Calculated properties

crystal, space group, system, method, remark, result
amorphous Hf50Mg50 oxide, -, -, r2SCAN with HSE06's shift, a learned potential made the glass, calculated optical band gap (Tauc) 5.557 eV; n(633 nm) 1.929
TiFeRuSi, No. 216, -, DFT-HSE06, -, calculated energy band gap 1.37 eV
ZnMnTe2, No. 115, 300 K, r2SCAN+rVV10, -, 100 × F_cubic/F_harmonic at classical thermal displacements 23; percent 4-phonon contribution to τ⁻¹ of heat-carrying phonons 27; 100 × κC/(κP + κC) 0.00
Sr2NiO4, No. 227, -, r2SCAN+U, -, stiffness matrix element C11 182 GPa; stiffness matrix element C12 62.8 GPa; stiffness matrix element C44 25.1 GPa
α-quartz GeO2, P3121, +2.25% shear strain between [1-100] and [11-20], MACE-MPA-0+D3(BJ) (machine-learned potential), -, strain-induced change in total energy 0.466 meV per atom; σ_shear 0.480 GPa
CuTi3Sn2(PO4)6, No. 1, -, r2SCAN+U, -, energy above hull (E_hull) 39 meV per atom; density 3.60 g cm⁻³; SOC-corrected formation energy -2.522 eV/atom
Ba5Au6, No. 65, -, DFT-r2SCAN, -, L* (CIELAB colour) 70; colour parameter a* 8; colour coordinate b* 5; chroma in the CIE L*a*b* colour space 10
Sb3Se4, No. 12, -, r2SCAN+rVV10, -, Sb 5s PDOS at EF (states/eV/Sb atom) 0.013; Sb 5p PDOS at EF (states/eV/Sb atom) 0.43; Se 4p PDOS at EF (states/eV/Se atom) 0.099